Computed values

r2SCAN+rVV10 run on BaNb2O6 [Pbam] finished: unit cell volume (18 atoms) = 247.1 Å³, volume per atom = 13.73 Å³
PBE+D3 run on orthorhombic Cs2BaSnBr5Cl [Amm2] finished: unit cell volume (Z = 2) = 835.9 Å³
PET-OMat-S (machine-learned potential) run on rhombohedral Ag2Zn3Ga3 [R32] finished: unit cell volume (hexagonal axes, 24 atoms) = 406.8 Å³
HSEsol run on cubic Sc2ZnGa [Fm-3m] finished: unit cell volume (Z = 4) = 289.4 Å³, volume per atom = 18.09 Å³
r2SCAN+SOC run on tetragonal TaHfWMo [P4mm] finished: unit cell volume = 69.89 Å³, number of formula units Z = 1
HSE06 hybrid DFT run on tetragonal Ti2MoPt [P4/mmm] finished: unit cell volume = 61.93 Å³, number of atoms in the cell = 4
DFT (PBE) run on Ca2Nb3Co8Ni6 [R-3m] finished: unit cell volume (hexagonal axes, Z = 3) = 809.4 Å³
r2SCAN+rVV10 run on monoclinic Na2ZnSiSe3S [Pc] finished: unit cell volume (16 atoms) = 381.8 Å³
vdW-DF-C09 run on tetragonal BaLaRu2Ge2 [P4mm] finished: unit cell volume (6 atoms) = 140.6 Å³
DFT (PBE) run on rhombohedral In2NSb [R3m] finished: unit cell volume (hexagonal axes, 12 atoms) = 306.4 Å³
MACE-MPA-0 (machine-learned potential) run on tetragonal Hf4TaN4 [I4/m] finished: unit cell volume = 227.6 Å³, number of formula units Z = 2
r2SCAN meta-GGA run on tetragonal Al2BAs3 [I-4m2] finished: unit cell volume (12 atoms) = 236.4 Å³
r2SCAN+rVV10 run on orthorhombic Ba2La2GeSe3 [Pmma] finished: unit cell volume (16 atoms) = 520.8 Å³
MACE-MPA-0 (machine-learned potential) run on tetragonal MnAu4 [I4/m] finished: unit cell volume (10 atoms) = 175.4 Å³
r2SCAN meta-GGA run on K2LiYH6 [Fm-3m] finished: unit cell volume (Z = 4) = 622.8 Å³
OFR2 run on trigonal Ti2V [P-3m1] finished: unit cell volume = 46.54 Å³, number of atoms in the cell = 3
WC run on cubic KLiO [F-43m] finished: unit cell volume = 192.8 Å³, number of atoms in the cell = 12, volume per atom = 16.07 Å³
r2SCAN meta-GGA run on tetragonal LiVRuSi [P4/nmm] finished: unit cell volume (Z = 2) = 101.7 Å³
DFT-LDA run on tetragonal Pb5SnS6 [P4/mmm] finished: unit cell volume = 290.7 Å³, number of formula units Z = 1
r2SCAN meta-GGA run on In2NbO3 [P-1] finished: unit cell volume (72 atoms) = 1159 Å³
DFT (PBEsol) run on monoclinic MgCdZn2O4 [Pm] finished: unit cell volume = 103.0 Å³, number of formula units Z = 1
r2SCAN+rVV10 run on monoclinic indium tribromide (InBr3) [C2/m] finished: unit cell volume = 494.7 Å³, number of atoms in the cell = 16
r2SCAN+rVV10 run on tetragonal Rb7Au3O2 [I4/mmm] finished: unit cell volume = 818.6 Å³, number of atoms in the cell = 24
r2SCAN meta-GGA run on ScW2Ge [C2/m] finished: unit cell volume (160 atoms) = 2829 Å³